Crystal, Symmetry, Method, Result
Ni₆InPdSn₃Sb, Pmm2, DFT-r2SCAN, unit-cell volume (12 atoms) 198.4 Å³
bismuth tellurium chloride (BiTeCl), P6₃mc, PET-OMAD-S+D3(BJ) (machine-learned potential), unit-cell volume 180.9 Å³; number of atoms in the cell 6
Ba₄Ti₃O₁₀, C2/c, DFT-r2SCAN, unit-cell volume 1187 Å³; number of formula units Z 4
NaLaHfO₄, P4/nmm, r2SCAN+D3(BJ), unit-cell volume (Z = 2) 205.8 Å³
ZnGaPS, R3m, DFT-r2SCAN, "unit-cell volume (hexagonal axes, Z = 3) 240.8 Å³"
Zr8P7, Fm-3m, DFT-r2SCAN, unit-cell volume 1162 Å³; number of atoms in the cell 60
FeCoNi, Imm2, MACE-MPA-0 (machine-learned potential), unit-cell volume (6 atoms) 67.60 Å³; volume per atom 11.27 Å³
LiVOsSn, F4̄3m, DFT-r2SCAN, unit-cell volume (Z = 4) 236.4 Å³
LaZrSbO₆, P312, r2SCANh, unit-cell volume 130.0 Å³; number of atoms in the cell 9; volume per atom 14.44 Å³
AuGeP₂, I4̄2d, DFT-PBEsol, unit-cell volume 328.1 Å³; number of atoms in the cell 16
RbHTeO₃, P1̄, DFT-r2SCAN, unit-cell volume 205.6 Å³; number of atoms in the cell 12
Ga3TeSe2, Cm, PBE+D3(BJ), unit-cell volume 632.0 Å³; number of formula units Z 4
LiGe₃SbTe₅, Cm, DFT-r2SCAN, unit-cell volume 564.4 Å³; number of formula units Z 2
thallous tetrafluoroborate (TlBF₄), Pnma, DFT-r2SCAN, unit-cell volume 369.1 Å³; number of formula units Z 4
Rb₂HgO₂, I4/mmm, DFT-HSE06, unit-cell volume (10 atoms) 249.5 Å³
Al₆SbAsTe₄, C2/m, DFT-PBEsol, unit-cell volume 549.3 Å³; number of formula units Z 2; volume per atom 22.89 Å³
LaTeF, P4/nmm, DFT-PBEsol, unit-cell volume (Z = 2) 136.0 Å³; volume per atom 22.67 Å³
Sc₇Ti₄N₁₂, P1̄, DFT-PBEsol, unit-cell volume 248.9 Å³; number of formula units Z 1; volume per atom 10.82 Å³
BaBe₂WN₄, P31c, DFT-r2SCAN, unit-cell volume 220.8 Å³; number of formula units Z 2
Dy₂ErIn₃Te₆, C2/m, r2SCAN+rVV10, unit-cell volume 789.8 Å³; number of formula units Z 2
CrVP₂, Imm2, DFT-PBE, unit-cell volume 102.2 Å³; number of formula units Z 2; volume per atom 12.78 Å³
YbCd, Pm3̄m, BEEF-vdW, unit-cell volume (Z = 1) 56.40 Å³
TlCdAsSe₃, Pmn2₁, r2SCAN+rVV10, unit-cell volume (Z = 4) 713.5 Å³
BaCaAsBr, R3̄m, DFT-r2SCAN, "unit-cell volume (hexagonal axes, Z = 6) 841.1 Å³"